{"compound": "InCr5S8", "space_group": "Cm", "method": "r2SCAN", "unit-cell volume (28 atoms) [Å³]": 518.8, "volume per atom [Å³]": 18.53}
{"compound": "Ca2PdPtO6", "space_group": "#149", "method": "LDA", "unit-cell volume [Å³]": 130.8, "number of formula units Z": 1}